Calculations on Na<sub>3</sub>Ag<sub>2</sub>AuC<sub>6</sub> (C2/m) with PET-MAD-S 1.6 (machine-learned potential) yield a unit cell volume of 433.4 Å³ and a number of formula units Z of 2. Calculations on K<sub>2</sub>AuTlO (P2<sub>1</sub>/m) with r2SCAN+rVV10 yield a unit cell volume of 275.8 Å³ and a number of formula units Z of 2. With r²SCAN, we obtain for La<sub>6</sub>Pd<sub>2</sub>Sn (Immm) a unit cell volume of 1134 Å³ and a number of atoms in the cell of 36. With MEAM (force field), we obtain for Nb<sub>7</sub>Fe<sub>6</sub> (R-3m) a unit cell volume (hexagonal axes, 39 atoms) of 584.1 Å³. Calculations on BeHg<sub>4</sub>Te<sub>5</sub> (I-4) with r²SCAN yield a unit cell volume (Z = 2) of 646.7 Å³. Calculations on NbPt<sub>2</sub>S<sub>5</sub>Se (P3m1) with rVV10 yield a unit cell volume of 181.3 Å³, a number of formula units Z of 1 and a volume per atom of 20.15 Å³. With vdW-DF-cx, we obtain for LiZrIrSi (F-43m) a unit cell volume of 236.8 Å³ and a number of atoms in the cell of 16. Calculations on MgCd<sub>2</sub>Se<sub>3</sub> (C2) with r²SCAN yield a unit cell volume of 596.1 Å³ and a number of formula units Z of 4. With rVV10, we obtain for Bi4Te2S (R-3m) a unit cell volume (hexagonal axes) of 712.9 Å³ and a number of atoms in the cell of 21. With GGA-PBEsol, we obtain for VFeAs2O8F2 (P-1) a unit cell volume of 176.0 Å³ and a number of formula units Z of 1. Calculations on CsAsF<sub>4</sub> (C2) with SevenNet-l3i5+D3(BJ) (machine-learned potential) yield a unit cell volume of 257.2 Å³, a number of atoms in the cell of 12 and a volume per atom of 21.44 Å³. With PBE+D3(BJ), we obtain for InSbSeTe2 (R3m) a unit cell volume (hexagonal axes) of 436.6 Å³ and a number of formula units Z of 3. With r2SCAN+U, we obtain for orthorhombic lead manganese tungstate (Pnma) a unit cell volume (40 atoms) of 551.6 Å³. With r²SCAN, we obtain for Li<sub>4</sub>O(O<sub>2</sub>) (R-3m) a unit cell volume (hexagonal axes) of 180.0 Å³ and a number of atoms in the cell of 21. With r²SCAN, we obtain for Sc3ZrIn (C2/m) a unit cell volume of 471.4 Å³, a number of atoms in the cell of 20 and a volume per atom of 23.57 Å³. With r2SCAN+U, we obtain for AgCoF<sub>3</sub> (C2/m) a unit cell volume (20 atoms) of 289.8 Å³. Calculations on AlSn2NbO6 (Amm2) with r²SCAN yield a unit cell volume (20 atoms) of 251.3 Å³ and a volume per atom of 12.57 Å³. With GGA-PBEsol, we obtain for In<sub>3</sub>AsS<sub>3</sub> (Cm) a unit cell volume of 382.2 Å³ and a number of atoms in the cell of 14. Calculations on PdAuAl4 (P4/mmm) with GGA-PBE yield a unit cell volume (6 atoms) of 108.4 Å³. Calculations on MgWC<sub>2</sub> (R-3m) with r²SCAN yield a unit cell volume (hexagonal axes) of 130.1 Å³, a number of atoms in the cell of 12 and a volume per atom of 10.84 Å³. Calculations on InAl<sub>2</sub>AsP<sub>2</sub> (Cm) with PET-OMAD-S (machine-learned potential) yield a unit cell volume of 273.0 Å³, a number of atoms in the cell of 12 and a volume per atom of 22.75 Å³. Calculations on Sc<sub>2</sub>TeSe (P-6m2) with GGA-PBEsol yield a unit cell volume (4 atoms) of 88.53 Å³. With PBE+D3(BJ), we obtain for rock-salt ZnO (Fm-3m) a unit cell volume (8 atoms) of 79.63 Å³. With GFN1-xTB (tight binding), we obtain for SnSi<sub>3</sub> (C2) a unit cell volume of 327.3 Å³, a number of formula units Z of 4 and a volume per atom of 20.46 Å³. With GGA-PBEsol, we obtain for TaSiC2 (P3m1) a unit cell volume of 145.9 Å³, a number of atoms in the cell of 12 and a volume per atom of 12.16 Å³. With r²SCAN, we obtain for Ba<sub>3</sub>AgAl (P2<sub>1</sub>/m) a unit cell volume of 419.9 Å³ and a number of formula units Z of 2. Calculations on Ba<sub>2</sub>Ir<sub>2</sub>Al<sub>7</sub>Tl (P2/m) with MACE-MPA-0 (machine-learned potential) yield a unit cell volume (Z = 1) of 274.5 Å³. Calculations on MgZnSe<sub>4</sub> (P2<sub>1</sub>/c) with r²SCAN yield a unit cell volume of 260.8 Å³ and a number of formula units Z of 2. Calculations on PdAuAl<sub>2</sub> (Fm-3m) with EAM (force field) yield a unit cell volume (Z = 4) of 268.9 Å³ and a volume per atom of 16.81 Å³. Calculations on PdPt<sub>2</sub>Ni<sub>3</sub>Ge<sub>2</sub>Si (Pm) with PET-OMat-S (machine-learned potential) yield a unit cell volume of 123.6 Å³ and a number of formula units Z of 1. With OFR2, we obtain for HfNbAl4 (F-43m) a unit cell volume (24 atoms) of 388.6 Å³. With rev-vdW-DF2, we obtain for TaMoSn<sub>2</sub>S<sub>8</sub> (Pmm2) (remark: doubtful: it relaxed to a cell whose proportions differ from the given one's by over 8%) a unit cell volume (Z = 1) of 260.8 Å³.